Calculated properties

C15 NdPt2(110) deposited on rhombohedral ZnSnO3(11-20) was studied in r²SCAN+rVV10, where its shortest distance across equals 2.26 Å and its interface dipole equals -1.57 eV.